DFT results

| Compound | Space group | Method | Formation energy relative to the convex hull [meV/atom] | Energy of cohesion [eV per atom] | Density of states at the Fermi level [per eV per atom] | γ_bare [mJ/(mol K²)] | D_calc [g/cm3] |
|---|---|---|---|---|---|---|---|
| La₈ScMg₂ | C2/m | r2SCAN | 62 | 3.53 | 1.24 | 32.0 | 5.37 |